[PBE] ordered HfBr0.5Cl0.5 (R3m), temperature: 300, doping: 20: n-type conductivity mass at room temperature and a doping level of 10²⁰ cm⁻³ = 1.03 mₑ, N_v*K* for electrons (n = 10²⁰ cm⁻³, T = 300 K) = 5.3, peak thermoelectric power factor (PF) for electrons along the most favorable axis at room temperature with a constant relaxation time of 10 fs = 23.8 μW/(cm K²), inertial (conductivity) effective mass at room temperature with 10²⁰ holes/cm³ = 1.00 mₑ, complexity factor N_v*K* at a hole doping level of 10²⁰ cm⁻³ and T = 300 K = 1.5
[PBE] HfNbC2 (P4/mmm) (remark: without LO-TO splitting): highest phonon wavenumber at q = 0 (without LO–TO splitting) = 622 cm^-1
[PBEsol] full-Heusler LiIrGa2, at a pressure of 12 GPa: single-crystal elastic constant C44 = 108.6 GPa, VRH Poisson's ratio = 0.384
[r²SCAN+rVV10] K3Na2Se4I (P6_3/mmc): net spin moment = 0.00 μ_B/atom